{"compound": "GaAlN2", "space_group": "P3m1", "method": "PBEsol", "remark": "without LO-TO splitting", "maximum zone-center phonon frequency (no LO-TO splitting) [cm⁻¹]": 700}
{"compound": "PmMg9Zn6Bi11", "space_group": "P1, No. 1", "method": "r2SCAN", "volume per atom [Å3/atom]": 29.8}
{"compound": "NaLi2Sb", "space_group": "Fm-3m", "method": "PBEsol", "formation energy per atom [eV atom⁻¹]": -0.59}
{"compound": "Cd4MnSe5", "space_group": "I-4, No. 82", "method": "r²SCAN+rVV10", "D_calc [g/cm^3]": 5.40, "energy above the convex hull of competing phases [meV per atom]": 9, "energy of cohesion [eV atom⁻¹]": 2.99}
{"compound": "CaCuO2", "space_group": "Amm2", "method": "rev-vdW-DF2", "calculated minimum direct energy gap [eV]": 0.37}
{"compound": "CsThAu4", "space_group": "P6/mmm, No. 191", "method": "PBEsol", "phonon contribution to the resistivity at T = 300 K along the best-conducting axis [μΩ·cm]": 12.98, "electrical resistivity anisotropy ratio (max/min)": 34.43, "phonon-limited electrical resistivity at 77 K from the Ziman formula [μΩ·cm]": 4.39, "temperature coefficient of the phonon-limited resistivity at 300 K [% per K]": 0.34, "Drude relaxation time at 300 K [fs]": 13.4, "PBEsol plasma energy [eV]": 4.36}
{"compound": "Pd2CuAu", "space_group": "P3m1, No. 156", "method": "PET-OMat-S (machine-learned potential)", "B0 [GPa]": 151}
{"compound": "tetragonal HfO2", "method": "PBEsol", "calculated minimum direct energy gap [eV]": 4.65, "experiment": "HfO2 (phase not stated): smallest direct gap = 5.9 eV"}
{"compound": "HfCl", "space_group": "R-3m", "method": "r²SCAN+rVV10", "sliding energy barrier [meV/Å^2]": 1.01}
{"compound": "NaW2N2F7", "space_group": "Cm", "method": "HSE06", "calculated energy band gap [eV]": 3.86}
{"compound": "Li14P2O3N6", "space_group": "P-3, No. 147", "method": "HSE06", "calculated energy band gap [eV]": 5.24}
{"compound": "Ca2Ag6Al11", "space_group": "R-3m, No. 166", "method": "r2SCAN", "D_calc [g/cm^3]": 4.96, "energy of cohesion [eV atom⁻¹]": 3.38, "D(EF) [per eV per atom]": 0.24}
{"compound": "GaSb", "system": "at 4 GPa", "method": "PBEsol", "νH": 0.296, "aggregate compressional wave velocity VP [km/s]": 4.386, "S-wave velocity of the polycrystalline material [km/s]": 2.360, "elastic-constant Debye temperature TD [K]": 262.5, "experiment": "GaSb (F-43m) at ambient pressure: longitudinal speed of sound = 4.26 km/s (298 K), transverse speed of sound = 2.52 km/s, Debye temperature = 266 K; GaSb (sphalerite, F-43m) at ambient pressure: Poisson's ratio = 0.3"}
{"compound": "SbGaSe2Te", "space_group": "R3m, No. 160", "system": "two-dimensional crystal, 2-layer-thick film", "method": "PBE+D3(BJ)", "cleavage energy [J/m²]": 0.50}
{"compound": "pyrolusite (MnO2)", "method": "r²SCAN+U", "formation energy per atom [eV atom⁻¹]": -1.84, "experiment": "formation enthalpy = -520 kJ/mol, or -1.796 eV/atom (pyrolusite, 298 K)"}
{"compound": "Nb", "space_group": "Im-3m", "method": "PBEsol", "DOS within ~0.2 eV of EF [states/eV per atom]": 1.468, "avg. Fermi velocity vF [10⁵ m/s]": 5.773, "GH [GPa]": 29.89, "E_VRH [GPa]": 85.05, "second-order elastic constant C11 [GPa]": 264.7, "second-order elastic constant C12 [GPa]": 143.1, "experiment": "shear modulus = 37.5 GPa (bcc, polycrystal, 298 K), Young's modulus = 103 GPa (bcc, 298 K), C11 = 246.5 GPa (bcc, single crystal, 300 K), C12 = 132.9 GPa (bcc, 298 K)"}